Within hybrid DFT (HSE06), a (101̄0) slab of rhombohedral perovskite cesium germanium chloride (top layer 2 Cl, then CsGe, from the bulk band edges) is found to have a surface EA of 2.76 eV.
Within optB88-vdW, the (010) surface of InGa3N3As [Cm] (5.2 Å film) is found to have a surface EA of 4.95 eV.
Within HISS, a (110) slab of orthorhombic Ga₂InAs₃ [C222₁] (film thickness 11.0 Å) is found to have a surface EA of 3.56 eV.
A (111) slab of copper molybdate-III [P1̄] (top layer 2 O, then O, from the bulk band edges) was studied in DFT (r2SCAN), where its surface EA equals 5.64 eV.
A (001) slab of tetragonal Cd₄TeSe₂S [I4̄2m] (top layer half a plane of Cd, then 2 Se, from the bulk band edges) was studied in r2SCAN+rVV10, where its surface EA equals 4.53 eV.
Within HISS, a (110) slab of monoclinic HgTlLiTe₂ [C2/m] (film thickness 8.6 Å) is found to have a surface EA of 3.36 eV.
A (001) slab of monoclinic bismuth diselenide (BiSe₂) [C2/m] (top layer Se, then Bi, from the bulk band edges) was studied in hybrid DFT (HSE06), where its surface EA equals 3.86 eV.
Within hybrid DFT (HSE06), a (021) slab of monoclinic BiLaO₄ [C2/c] (top layer half a plane of O, then O, half a plane of O and O, from the bulk band edges) is found to have a surface EA of 4.79 eV.
Within hybrid DFT (HSE06), a (211) slab of cubic yttrium oxyfluoride [F4̄3m] (top layer half a plane of YOF, then YOF, from the bulk band edges) is found to have a surface EA of -0.10 eV.
The (10-2) surface of C4H6CdClN3O3S [P-1] (ending in H (out of O2H) over 2 O (out of O2H) and C, from the bulk band edges) was studied in hybrid DFT (HSE06), where its surface EA equals 1.86 eV.
A (100) slab of orthorhombic potassium tetrafluoroberyllate (K₂BeF₄) [Pnma] (top layer K (out of KF), then F (out of KF), K, 3 F, Be, Be, 3 F, K, KF, KF and K, from the bulk band edges) was studied in hybrid DFT (HSE06), where its surface EA equals -1.23 eV.
Within r2SCAN+D3(BJ), a two-dimensional crystal of monoclinic GaInSSe [Cm] (1 monolayer) (remark: doubtful) is found to have a surface EA of 3.54 eV.
Within hybrid DFT (HSE06), a (112̄0) slab of trigonal ZnHgMg₂S₄ [P3m1] (film thickness 8.0 Å) is found to have a surface EA of 3.63 eV.
A (100)-oriented slab of Ca₄GeS₅ (slab thickness of about 9 Å, indexed in the ordered cell, Ca atoms nearest the surface replaced with Cd) was studied in TM, where its EA equals 3.63 eV.
Within DFT (r2SCAN), a (100) slab of tetragonal MoSc₂O₆ [P4₂/mnm] (top layer O, then 2 O, from the bulk band edges) is found to have a surface EA of 5.59 eV.
Within DFT (r2SCAN), a (023̄) slab of triclinic Ge₇Si₂₅ [P1] (top layer Ge₂Si₁₄, then Ge₅Si₁₁, from the bulk band edges) is found to have a surface EA of 4.27 eV.